First-principles data

Calculations on SrMg5As4 (P-3m1) with DFT (PBEsol) yield a frequency of the lowest Γ-point optical mode (negative values denote imaginary frequencies) of 63.36 cm^-1, a direction-averaged CLTE at room temperature of 15.41 ppm/°C, a Gruneisen gamma at room temperature of 1.461, a C_p(300 K) of 237.4 J/(mol K) and an entropy at 298.15 K of 328.7 J/(mol K).
With PBEsol+DMFT, we obtain for rock-salt niobium(IV) carbide (NbC) (Fm-3m) (+0.8% biaxial strain in the (110) plane) a Sommerfeld constant of 1.858 mJ/(mol K²). As measured, unstrained NbC (Fm-3m) has a Sommerfeld coefficient of 2.6 mJ/(mol K²) (low-temperature specific heat).